Computed values

When KCuTe in P-6m2 is calculated with GGA-PBEsol, the unit-cell volume (3 atoms) is 84.11 Å³ and the volume per atom is 28.04 Å³.

We ran GGA-PBEsol on HgZn2SeTe2 in C222 and found that its unit-cell volume is 301.6 Å³ and its number of atoms in the cell is 12.

We ran r2SCAN+D4 on Al5P3As2 in R3m and found that its unit-cell volume (hexagonal axes, 30 atoms) is 637.7 Å³ and its volume per atom is 21.26 Å³.

We ran r²SCAN on tetragonal intermetallic TiCuAl3 in I4mm, no. 107 and found that its unit-cell volume is 147.7 Å³ and its number of atoms in the cell is 10.

We ran rVV10 on rhombohedral S in R-3m, no. 166 and found that its unit-cell volume (hexagonal axes) is 133.7 Å³, its number of atoms in the cell is 6 and its volume per atom is 22.28 Å³.

We ran HSE on orthorhombic samarium titanium oxide SmTiO3 in Pnma, no. 62 and found that its unit-cell volume is 238.8 Å³ and its number of formula units Z is 4.

We ran HSE on orthorhombic gallium chloride GaCl2 in Pnna, no. 52 and found that its unit-cell volume (24 atoms) is 735.8 Å³.

When hexagonal SrHOI in P63mc, no. 186 is calculated with r²SCAN, the unit-cell volume (Z = 2) is 182.5 Å³.

We ran r2SCAN+D3(BJ) on monoclinic aluminum gallium selenide AlGaSe2 in Cm, no. 8 and found that its unit-cell volume is 594.9 Å³ and its number of formula units Z is 6.

When tetragonal intermetallic Ti3Cu4 in I4/mmm, no. 139 is calculated with r²SCAN, the unit-cell volume is 192.4 Å³ and the number of atoms in the cell is 14.

We ran GGA-PBEsol on trigonal intermetallic Rh2Al3 in P-3m1, no. 164 and found that its unit-cell volume is 75.94 Å³ and its number of formula units Z is 1.

We ran optB86b-vdW on NaPa3O8 in C2/m and found that its unit-cell volume is 315.4 Å³, its number of atoms in the cell is 24 and its volume per atom is 13.14 Å³.

When tetragonal gallium aluminum phosphide Ga2Al3P5 in I-4m2, no. 119 is calculated with PET-MAD-S 1.6 (machine-learned potential), the unit-cell volume is 408.3 Å³ and the number of atoms in the cell is 20.

When H-phase Ti2AlN is calculated with MS-B86bl, the unit-cell volume is 105.9 Å³ and the number of formula units Z is 2.

We ran r²SCAN on HoCuSnCl6 in R3 and found that its unit-cell volume (hexagonal axes, 27 atoms) is 751.7 Å³ and its volume per atom is 27.84 Å³.

When Cr5B2P in I4/mcm is calculated with r²SCAN, the unit-cell volume (Z = 4) is 321.9 Å³.

We ran SevenNet-0+D3(BJ) (machine-learned potential) on monoclinic NbS2Cl2 in C2/m, no. 12 and found that its unit-cell volume (Z = 4) is 398.8 Å³.

When rhombohedral intermetallic Nb3W3Ga2 in R32, no. 155 is calculated with SevenNet-l3i5 (machine-learned potential), the unit-cell volume (hexagonal axes) is 398.0 Å³, the number of formula units Z is 3 and the volume per atom is 16.58 Å³.

We ran PET-OMAD-S (machine-learned potential) on hexagonal La2O2S in P-3m1 and found that its unit-cell volume (Z = 1) is 98.04 Å³.

When Cs2MgBr2Cl2 in I4/mmm is calculated with LDA, the unit-cell volume (Z = 2) is 422.7 Å³ and the volume per atom is 30.19 Å³.

We ran r²SCAN on orthorhombic Hg8SeTe7 in Pmm2, no. 25 and found that its unit-cell volume is 556.0 Å³ and its number of formula units Z is 1.

We ran MACE-MPA-0 (machine-learned potential) on hexagonal H4NF in P63mc, no. 186 and found that its unit-cell volume is 121.9 Å³ and its number of atoms in the cell is 12.

We ran r²SCAN on orthorhombic strontium iridium oxide SrIrO4 in Pnma, no. 62 and found that its unit-cell volume is 371.8 Å³, its number of atoms in the cell is 24 and its volume per atom is 15.49 Å³.

When orthorhombic cesium lead bromide CsPbBr3 in Amm2, no. 38 is calculated with GGA-PBEsol, the unit-cell volume is 785.1 Å³, the number of atoms in the cell is 20 and the volume per atom is 39.25 Å³.